Simulation summary

Calculations on A-lanthanum oxide with r²SCAN yield a volume of the conventional unit cell of 82.16 Å³ and a number of atoms in the cell of 5.